DFT results

Ni2CuIn [I4/mmm, #139] was studied in DFT-r2SCAN, where its cell volume V (8 atoms) equals 103.2 Å³ and its volume per atom equals 12.90 Å³. Sr3ZrSn2O9 [Cmmm] was studied in rigid-ion Morse (force field), where its cell volume V (Z = 2) equals 413.4 Å³.